Simulation summary

| Formula | Symmetry | System | experiment | Method | Remark | Calculated E<sub>gap</sub> [eV] |
|---|---|---|---|---|---|---|
| SiWO<sub>5</sub> | C2/c | - | - | r2SCAN+D3(BJ) | - | 2.91 |
| FeIr4In3 | P4/mmm | on the lattice of FeIr4Al3 | - | DFT-LDA | - | 0.00 |
| CrTa<sub>2</sub>O<sub>5</sub>N | Pmn2<sub>1</sub> | - | - | HSE | - | 3.20 |
| Zr2As | I4/mmm | at 16 GPa | - | HSE | - | 0.00 |
| stannite Cu<sub>2</sub>ZnSiTe<sub>4</sub> | I-42m | - | band gap = 1.47 eV (tetragonal) | an optimally tuned hybrid with spin-orbit coupling | - | 1.06 |
| Al<sub>2</sub>O<sub>3</sub> | Cmc2<sub>1</sub> | +3% biaxial strain parallel to (001) | unstrained Al2O3 (phase not stated): band gap = 8.7 eV | mBJ | - | 6.23 |
| AuGaSe<sub>2</sub> | Ibam | - | - | HSE | - | 1.05 |
| BaCaV<sub>2</sub>O<sub>7</sub> | Pnma | - | - | HSE | - | 4.85 |
| IrPd3Ge4 | Pm | - | - | SOGGA11 | - | 0.00 |
| Dy<sub>8</sub>CP<sub>6</sub> | Fm-3m | - | - | r²SCAN | 4f levels left out | 0.00 |
| YLuO4 | C2/m | - | - | r²SCAN | - | 4.41 |
| Tl<sub>3</sub>La<sub>2</sub>AcS<sub>6</sub> | C2/m | - | - | HSE | - | 2.67 |
| CsAcSSe(11-20) | R3m | slab thickness = 8.9 Å | - | r²SCAN | - | 2.79 |
| HfNbBC | Cmcm | - | - | r²SCAN | - | 0.00 |
| MnPd2Te2 | Ibam | - | - | r²SCAN | - | 0.00 |
| CsK<sub>2</sub>LaCl<sub>6</sub> | R3 | - | - | r2SCAN+rVV10 | - | 5.27 |
| Sc<sub>3</sub>In<sub>3</sub>Ga<sub>2</sub>N<sub>8</sub> | P2/m | -1.2% biaxial strain parallel to (010) | - | GAM | - | 1.38 |
| HfTi3C2 | R-3m | - | - | r²SCAN | - | 0.00 |
| CuAuSn | F-43m | - | - | GGA-PBEsol | - | 0.00 |
| argyrodite-type Ag<sub>7</sub>AsS<sub>6</sub> | - | - | - | HSEsol | - | 1.50 |
| BiAs<sub>3</sub>Se<sub>6</sub> | P2<sub>1</sub>/m | - | - | B3LYP | - | 1.52 |
| Hg<sub>2</sub>MgSeTe<sub>2</sub> | Cm | - | - | HSE | - | 0.82 |
| C4H3N3 | Pc | - | - | HSE | - | 5.41 |
| K<sub>2</sub>GeAs<sub>2</sub> | Ibam | - | - | rev-vdW-DF2 | - | 0.83 |
| LaRuOsSi2 | I-4m2 | - | - | TPSS | - | 0.00 |
| In<sub>2</sub>Ga<sub>2</sub>PSb<sub>3</sub> | R-3m | - | - | HSE | - | 0.00 |
| Ga0.35In0.65TaO4 | P2/c | random alloy | - | HSE | - | 5.27 |
| Mg<sub>3</sub>H<sub>4</sub>O | R-3m | - | - | HSE | - | 4.74 |
| Y<sub>3</sub>Sc<sub>2</sub>Al<sub>3</sub>O<sub>12</sub> | Ia-3d | - | band gap = 6.0 eV (garnet, 298 K) | G0W0 with spin-orbit coupling | - | 7.05 |
| Pd4Ag3 | Immm | - | - | r²SCAN | - | 0.00 |
| PdNiPtSi<sub>2</sub> | Pmc2<sub>1</sub> | +2.4% biaxial strain parallel to (100) | - | HSE | - | 0.00 |
| V<sub>5</sub>WRu<sub>4</sub> | P4/mmm | - | - | MS1 | - | 0.00 |